First-principles data

| compound | space group | method | wire-grid extinction ratio at 365 nm [dB] | wire-grid transmittance at 365 nm [%] |
|---|---|---|---|---|
| Rh3IrW2O12 | Cmm2 | Meep, on r²SCAN+U with the gap of HSE06 | 24.2 | 66 |